{"compound": "BeSb2", "space_group": "C2221", "method": "r2SCAN", "volume of the conventional unit cell [Å³]": 340.3, "number of atoms in the cell": 12}
{"compound": "CaCu2Si2N", "space_group": "Fmmm", "method": "OFR2", "volume of the conventional unit cell [Å³]": 349.3, "number of formula units Z": 4}
{"compound": "SnSi7", "space_group": "P-43m, cubic", "method": "PET-OMat-S (machine-learned potential)", "volume of the conventional unit cell [Å³]": 176.3, "number of formula units Z": 1}
{"compound": "FeRhO4", "space_group": "Imm2", "method": "MACE-MPA-0 (machine-learned potential)", "volume of the conventional unit cell (24 atoms) [Å³]": 260.2}
{"compound": "CaEu2IrO6", "space_group": "P21/c", "method": "r2SCAN", "volume of the conventional unit cell [Å³]": 263.6, "number of formula units Z": 2}
{"compound": "Be12Ti", "space_group": "I4/mmm", "method": "PET-OMAD-S (machine-learned potential)", "volume of the conventional unit cell (26 atoms) [Å³]": 220.9}
{"compound": "Al2GaIn2N5", "space_group": "R3m, rhombohedral", "method": "PET-OMat-S (machine-learned potential)", "volume of the conventional unit cell (hexagonal axes) [Å³]": 388.5, "number of formula units Z": 3}
{"compound": "InSb2S4Cl", "space_group": "C2/m, monoclinic", "method": "r²SCAN+rVV10", "volume of the conventional unit cell (16 atoms) [Å³]": 365.6}
{"compound": "In2NP", "space_group": "P3m1, trigonal", "method": "PBEsol", "volume of the conventional unit cell (Z = 3) [Å³]": 241.0}
{"compound": "quadruple perovskite V4Cu3AgO12", "method": "r²SCAN+U", "volume of the conventional unit cell [Å³]": 384.4, "number of atoms in the cell": 40}
{"compound": "Mn12Nb2Ti3Zr", "space_group": "P-62m, hexagonal", "method": "r2SCAN", "volume of the conventional unit cell (36 atoms) [Å³]": 531.7}
{"compound": "K2Tl2Se3S", "space_group": "Fmm2", "method": "PET-OMAD-S (machine-learned potential)", "volume of the conventional unit cell [Å³]": 886.6, "number of atoms in the cell": 32}
{"compound": "CaLaIrZn", "space_group": "Amm2", "method": "PBEsol", "volume of the conventional unit cell (Z = 2) [Å³]": 189.6}
{"compound": "Al5TaTi2", "space_group": "Pmm2, orthorhombic", "method": "PBEsol", "volume of the conventional unit cell [Å³]": 125.9, "number of formula units Z": 1}
{"compound": "HgZnGe2Bi4", "space_group": "I-4, tetragonal", "method": "r2SCAN", "volume of the conventional unit cell [Å³]": 533.2, "number of formula units Z": 2, "volume per atom [Å³]": 33.32}
{"compound": "Ta5V3", "space_group": "P4/mmm, tetragonal", "method": "HSE06", "volume of the conventional unit cell (Z = 1) [Å³]": 130.4}
{"compound": "Cu", "method": "MS0", "volume of the conventional unit cell (4 atoms) [Å³]": 44.62, "volume per atom [Å³]": 11.16}
{"compound": "RuNiLaGe2", "space_group": "F222, orthorhombic", "method": "r2SCAN", "volume of the conventional unit cell [Å³]": 361.9, "number of atoms in the cell": 20}
{"compound": "Ni3Pt", "space_group": "P4/mmm, tetragonal", "method": "PBEsol", "volume of the conventional unit cell [Å³]": 46.87, "number of formula units Z": 1}
{"compound": "TaSbO5", "space_group": "Pm", "method": "PET-MAD-S 1.6 (machine-learned potential)", "volume of the conventional unit cell [Å³]": 95.99, "number of formula units Z": 1, "volume per atom [Å³]": 13.71}
{"compound": "Cs3Na2CuAs2", "space_group": "P63/mmc", "method": "r²SCAN+rVV10", "volume of the conventional unit cell (16 atoms) [Å³]": 543.8}
{"compound": "OsSbTe", "space_group": "P21/c, monoclinic", "method": "r²SCAN+rVV10", "volume of the conventional unit cell (12 atoms) [Å³]": 266.9}
{"compound": "PbAgCs2Cl6", "space_group": "Fm-3m, cubic", "method": "LDA", "volume of the conventional unit cell [Å³]": 1131, "number of atoms in the cell": 40, "volume per atom [Å³]": 28.28}
{"compound": "Mo5Nb2", "space_group": "I4/mmm, tetragonal", "method": "HSE12s", "volume of the conventional unit cell [Å³]": 223.2, "number of formula units Z": 2, "volume per atom [Å³]": 15.94}